DFT-r2SCAN run on Mg2YSi2 in I4/mmm finished: crystal density = 3.206 g/cc, ⟨d_NN⟩ = 2.650 Å, a-axis lattice constant = 4.176 Å, lattice parameter c = 11.51 Å, mean interatomic distance between silicon and its 5 nearest neighbouring atoms = 2.625 Å
r²SCAN+DMFT at 600 K with a fixed double counting run on tetragonal Mn4CoSiB2 in I4/mcm, No. 140, double counting: fixed, kelvin: 600 finished: share of the density of states projected onto magnetic ions at the poorer gap edge in dynamical mean-field theory (0 if there is no gap or a wide band sets it) = 0.00 %
HISS run on tetragonal PtAg8 in I4/mmm, No. 139, (001) surface, slab thickness = 8.0 Å finished: computed E_g = 0.0 eV
DFT-r2SCAN run on HgBeSe2 in I-42d, (102) surface, ending in Se over Hg2Be2Se2 finished: mean tensile surface stress (τ_11 + τ_22)/2 = 0.2 N/m
DFT-r2SCAN run on monoclinic Ti5O in C2/c, No. 15, (310) surface finished: workfunction = 3.3 eV
DFT-r2SCAN run on In4GaSb5 in I-4 finished: volume per atom = 34 Å³ per atom
r²SCAN+rVV10 run on rhombohedral Tl2Ca(CO3)2 in R-3m, No. 166 finished: mean Bader charge on thallium atoms = 0.79 e, mean Bader charge on calcium atoms = 1.66 e, mean Bader charge on carbon atoms = 2.36 e, mean Bader charge on oxygen atoms = -1.33 e
DFT-r2SCAN run on Sc4AuZnC2 in P-6m2 finished: volume per atom = 17 Å³ per atom
r²SCAN+rVV10 run on monoclinic Y5PTe5 in C2/m, No. 12 finished: modulus of rigidity (G) = 36.1 GPa, Young's modulus E = 89.5 GPa, Poisson coefficient = 0.24, crystal density = 5.62 g/cc, bulk modulus = 57.0 GPa, A^U = 1.1
r²SCAN with HSE06 band edges run on GeAs2O4 in P21/c, Er on Ge's site (remark: 4f levels left out) finished: transition level ε(+/0) measured from the VBM = 2.18 eV, transition level ε(+/0) measured down from the CBM = 1.80 eV, transition level ε(0/−) measured from the VBM = 2.36 eV, transition level ε(0/−) measured down from the CBM = 1.62 eV
DFT-r2SCAN run on tetragonal La2MgAu3Sn4 in P-4m2, No. 115 finished: nearest-neighbour bond length d(Au–Sn) = 2.65 Å, nearest-neighbour bond length d(Mg–Sn) = 2.82 Å, nearest-neighbour bond length d(La–Sn) = 3.48 Å
DFT-r2SCAN run on cubic Ba2ZrSnO6 in Fm-3m, No. 225 finished: total (electronic + ionic) dielectric constant = 24
DFT-r2SCAN run on Sc6SiSe5 in C2/m finished: ρλ along the worst axis = 21.2 ×10⁻¹⁶ Ω m²
PET-OMat-S (machine-learned potential) run on trigonal ordered Hf0.2Ti0.8Te2 in P-3m1, No. 164, sulfur substitutional on tellurium (site 5 of 5), on 1 of 30 sublattice sites (remark: doubtful: it includes the strain energy of another functional's geometry) finished: substitution energy = -0.8 eV
DFT-PBEsol run on monoclinic lutetium titanate in C2/m, No. 12, -3% [001] uniaxial strain finished: min. optical phonon freq. at Γ (imag. as negative) = 100.4 cm-1
r²SCAN+rVV10 run on monoclinic In(NH3)2F3 in C2/m, No. 12 finished: electric field gradient V_zz at In = 12.8 ×10²¹ V/m², In-site field-gradient asymmetry parameter = 0.92, absolute value of eQV_zz/h at the indium nucleus = 238 MHz, max. NQR freq. (In) = 36.8 MHz, electric field gradient V_zz at N = -4.27 ×10²¹ V/m², N-site field-gradient asymmetry parameter = 0.38
DFT-r2SCAN run on Cu4In3AlSe8 in P1 finished: ΔE_hull = 3 meV per atom, E_coh per atom = 3.52 eV per atom, crystal density = 5.48 g/cc
DFT-HSE06 run on monoclinic Sr3Ga10GeO20 in C2/m, No. 12 finished: computed min. direct gap = 4.58 eV, computed electronic band gap E_g with SOC included = 4.55 eV
DFT-r2SCAN run on orthorhombic Ca2LaIr2 in Immm, No. 71 finished: mean Bader charge on calcium atoms = 1.33 e, mean Bader charge on lanthanum atoms = 1.09 e, mean Bader charge on iridium atoms = -1.87 e
DFT-r2SCAN run on rhombohedral RbClF6 in R-3, No. 148 finished: nearest-neighbour bond length d(Cl–F) = 1.80 Å, nearest-neighbour bond length d(Rb–F) = 2.98 Å
PET-MAD-S 1.6 (machine-learned potential) run on rhombohedral FrYSe2 in R-3m, No. 166, +0.8% [11-20] uniaxial strain finished: volume per atom = 34 Å³ per atom
DFT-r2SCAN run on orthorhombic Ti3Sn in Pmmn, No. 59 finished: Fermi-level DOS including spin-orbit effects = 0.55 per eV per atom
DFT-r2SCAN run on tetragonal CrIrPt2 in P4mm, No. 99 finished: mean Bader charge on chromium atoms = 1.04 e, mean Bader charge on iridium atoms = -0.43 e, mean Bader charge on platinum atoms = -0.31 e
DFT-r2SCAN run on Mg2ZnWN4 in I-42m finished: ΔE_hull = 32 meV per atom, E_coh per atom = 4.83 eV per atom, crystal density = 5.82 g/cc, DFT+SOC formation energy = -0.819 eV per atom